First-principles data

Zr2Be3Si (Fmmm) | r2SCAN meta-GGA | Ead of F using r²SCAN: -2.654 eV
Co3B (cobalt boride) (I-4), (001) surface, slab: large | r2SCAN meta-GGA | Ead of F using r²SCAN: -0.93 eV